Simulation summary

Fe3(SO4)2(OH)5·2H2O (P1, no. 1) by r2SCAN+U+rVV10 and HSE06 (remark: signs depend on the cell's orientation) → piezoelectric strain constant d31 0.9 pC/N, piezoelectric strain constant d32 0.7 pC/N, piezoelectric strain constant d33 3.4 pC/N, piezoelectric strain constant d34 1.2 pC/N, piezoelectric strain constant d35 7.5 pC/N, piezoelectric strain constant d36 1.0 pC/N
interface of β-Al0.25In0.25Ga1.5O3 with β-Al1.5In0.25Ga0.25O3, (−201) orientation, at the in-plane lattice constant of β-Al0.5Ga1.5O3 by a dielectric-dependent hybrid + SOC → band offset CBM(second layer) − CBM(first layer) 0.911 eV, computed band gap of the first layer 5.12 eV, computed band gap of the second layer 6.34 eV
Sr4Cu2Au5 (P2/m) by r²SCAN → width of the energy range where the principal components of Re ε differ in sign 0.00 eV, mean interband ε″ (800–2500 nm) 24
Hf2CuN (Cmcm, no. 63) by r²SCAN → elastic constant C11 333 GPa, elastic constant C12 96.2 GPa, elastic constant C13 105 GPa, elastic constant C22 307 GPa, elastic constant C23 104 GPa, elastic constant C33 382 GPa
Cr3Pt7 (C2/m, no. 12) by MACE-MPA-0 (machine-learned potential) → bulk modulus 218 GPa
ErPS (001) surface (Pnma, no. 62), outermost layer 2 S, subsurface Er by r²SCAN → vertical relaxation of surface sulfur (negative towards the centre of the slab) 0.08 Å
KYSe2 (R-3m, no. 166) by r2SCAN+rVV10 → me* (DOS) 1.4 m_0, effective conduction band density of states (300 K) 4.2e+19 cm⁻³, splitting between the lowest and second-lowest conduction bands 2.21 eV, hole effective mass 0.72 m_0, hole DOS mass mdh 1.4 m_0, effective density of states in the valence band at 300 K 4.1e+19 cm⁻³
4H-SiC, interstitial B (B(i)) diffusion, +3 charge state by RPA+ on HSE06's orbitals (remark: this method missed its lab check) → diffusion barrier in the (0 0 1) plane 1.44 eV
La6SbAs3S2 (C2/m, no. 12) by r2SCAN+rVV10 → CIE L* 61, colour parameter a* -2, CIE b* -2, colour coordinate C* (CIELAB) 3
BaGaN (P4/nmm, no. 129) by MACE-MPA-0 (machine-learned potential) → E_f -0.5 eV atom⁻¹
Zr2Rh5Ir (Pbam, no. 55) by r²SCAN (remark: metallic, and in good metals electrons carry most of the heat) → ratio of bulk modulus to shear modulus 1.87, longitudinal wave velocity 5.82 km s⁻¹, vt 3.25 km s⁻¹, average sound velocity 3.61 km s⁻¹, TD 434 K, minimum lattice thermal conductivity κ_min 1.1 W/m-K
amorphous tin indium silicon zinc oxide (In/(Sn+In+Si+Zn) = 0.2, Si/(Sn+In+Si+Zn) = 0.14, Zn/(Sn+In+Si+Zn) = 0.09) by r2SCAN+rVV10 (remark: a learned potential made the glass) → cv (harmonic, 100 K) 0.170 kJ/(kg K), cv (harmonic, 150 K) 0.251 kJ/(kg K), cv (harmonic, 200 K) 0.315 kJ/(kg K), cv (harmonic, 250 K) 0.364 kJ/(kg K), cv (harmonic, 300 K) 0.400 kJ/(kg K), cv (harmonic, 400 K) 0.448 kJ/(kg K)
MgMnTeO6 (P312, no. 149) by PBEsol (remark: not the ground state) → electron effective mass 0.81 m_0
AgSn (P21/m) by r²SCAN → average partial charge on silver by Bader partitioning -0.20 e, average partial charge on tin by Bader partitioning 0.20 e
Mg6IrPt2 (P-3m1, no. 164) by r²SCAN → maximum ρλ over the transport axes 15.9 ×10⁻¹⁶ Ω m²
Sr4ZrO6 (R-3c) by r²SCAN → r2SCAN-BTE phonon thermal conductivity at 300 K, maximised over all directions 3.86 W/m-K
ZrRu2In (Fm-3m) by PET-OMat-S (machine-learned potential) → atomic volume 17 Å³/atom
BaMgCu2P2 (P-3m1, no. 164), (11-20) in-plane biaxial strain of +1% by r²SCAN (remark: without LO-TO splitting) → highest phonon wavenumber at q = 0 (without LO–TO splitting) 270 cm⁻¹
ScMn4Si2 (P42/mnm) by r²SCAN → density of states at the Fermi level 0.60 per eV per atom
Ag2SnSe3 (Imm2, no. 44) by LDA → DOS within ~0.2 eV of EF 0.126 states/eV per atom
CoRh2PtAl4 (R-3m, no. 166) by r²SCAN (remark: metallic, and in good metals electrons carry most of the heat) → ratio of bulk modulus to shear modulus 2.01, longitudinal wave velocity 6.05 km s⁻¹, vt 3.31 km s⁻¹, average sound velocity 3.69 km s⁻¹, TD 465 K, minimum lattice thermal conductivity κ_min 1.3 W/m-K
Li3USn2S6 (C2/m) by r²SCAN → closest Li–S contact distance 2.60 Å, closest U–S contact distance 2.62 Å, closest Sn–S contact distance 2.86 Å
film of AlB2-type YSi2(10-11) on orthorhombic LaFeO3(100) by r2SCAN+rVV10 with HSE06 band edges (remark: this method failed a lab check: a barrier's change between two metals on one substrate) → Schottky barrier to the conduction band 1.06 eV, Schottky barrier to the valence band 2.60 eV
gamma′-Ni3Al by r²SCAN → average Ni vibrational frequency ωav 208 cm⁻¹, average Al vibrational frequency ωav 299 cm⁻¹
La4ZnGa2 (R-3m) by r²SCAN → lanthanum 5d density of states at the Fermi energy per eV per lanthanum atom 1.16, lanthanum 4f density of states at the Fermi energy per eV per lanthanum atom 0.083, zinc 3d density of states at the Fermi energy per eV per zinc atom 0.010, gallium 4s density of states at the Fermi energy per eV per gallium atom 0.030, gallium 4p density of states at the Fermi energy per eV per gallium atom 0.51
Ba2Cu2NiF12 (P-1, no. 2) by r2SCAN+U → averaged Ba self-IFC 80 N/m, averaged Cu self-IFC 394 N/m, averaged Ni self-IFC 273 N/m, averaged F self-IFC 112 N/m
V2CS (R-3m, no. 166) by r²SCAN → Vzz(V) 0.30 ×10²¹ V/m², (Vxx − Vyy)/Vzz at the V site 0.00, abs(CQ) for V 0.373 MHz, position of the highest-frequency peak in the vanadium NQR spectrum 0.080 MHz, Vzz(C) 0.28 ×10²¹ V/m², (Vxx − Vyy)/Vzz at the C site 0.00
Nb2RhIr (P4/mmm, no. 123) by r²SCAN → shear modulus μ 93.9 GPa, elastic modulus (E) 251 GPa, Poisson's ratio (μ) 0.34, calculated density 12.7 g/cm^3, bulk modulus B 255 GPa, universal elastic anisotropy index 1.2
CaGeCl4 (C2, no. 5) by r2SCAN+rVV10 → closest Ge–Cl contact distance 2.43 Å, closest Ca–Cl contact distance 2.73 Å
Cu3InTe4 (P-4m2, no. 115) by r2SCAN+rVV10 → free-carrier plasma energy without interband screening 3.05 eV, lowest unscreened intraband plasma energy over electric-field directions 1.99 eV, lowest plasmon energy 14.85 eV, opaque-surface solar absorptance α_sol 60 %, daylight transmittance of a 10 nm film 63 %, width of the energy range where the principal components of Re ε differ in sign 0.00 eV
La2YFeBi (P4/mmm, no. 123), Fe-57 Moessbauer spectrometry by r2SCAN+rVV10 → isomeric shift of Fe referred to alpha iron -0.36 mm/s, quadrupolar splitting for Fe -1.61 mm/s, Vzz(Fe) -9.66 ×10²¹ V/m², (Vxx − Vyy)/Vzz at the Fe site 0.00
Hf4RhIr3 (I4/mmm, no. 139) by r²SCAN → Hf 5d electron count per atom (filled states) 2.9, occupied Hf 5d band center relative to the Fermi level -3.58 eV, Rh 4d electron count per atom (filled states) 8.3, occupied Rh 4d band center relative to the Fermi level -3.28 eV, Ir 5d electron count per atom (filled states) 8.0, occupied Ir 5d band center relative to the Fermi level -3.61 eV